compound & space group & method & remark & result \\
\hline
Ba3GeO5 & P-43m & DFT (PBEsol) & - & bulk modulus 78 GPa \\
PtO2 (platinum dioxide) & Cmce & hybrid DFT (HSE06) & - & computed Eg (monolayer) 3.47 eV \\
intermetallic CaLaCoCu & Amm2 & MACE-MPA-0 (machine-learned potential) & - & lowest ω_opt(Γ) (< 0 if imaginary) 52.68 cm⁻¹ \\
cerium iron chloride CeFe2Cl8 & C2/m & r²SCAN+U+rVV10 & - & energy separation to the next valence band of the same spin 0.12 eV \\
ordered CdSnSb0.5As1.5 & C2 & r²SCAN + SOC & The undoped crystal's own electrons and holes change the coefficient by 10 μV/K or more up to 10¹⁹ per cm³ at 300 K, up to 10¹⁹ at 600 K and up to 10²⁰ at 900 K, and the second set's often at heavier doping and lower temperature too. Those values, of which some even have their sign reversed, hang on the gap, and on giving electrons and holes the same relaxation time. r2SCAN usually makes a gap too narrow. HSE06 gives these bands a gap of 0.11 eV & 300 K thermoelectric power (TEP) without doping -76 μV K⁻¹; 600 K thermoelectric power (TEP) without doping -60 μV K⁻¹; 900 K thermoelectric power (TEP) without doping -56 μV K⁻¹ \\
sodium cobalt platinum oxide NaCoPtO4 & P4122 & DFT (r2SCAN) & - & E_f -1.21 eV atom⁻¹ \\
Hg3S2O7 & C2 & r²SCAN+D4 & - & E_f -1.02 eV atom⁻¹ \\
ordered TaMo0.5W0.5S4 & P1 & HSE06+D3(BJ) & - & atomic volume 17.3 Å³ per atom \\